Within r²SCAN, Ti2Ta3 (C2/m) is found to have a lowest ω_opt(Γ) (< 0 if imaginary) of 55.41 1/cm.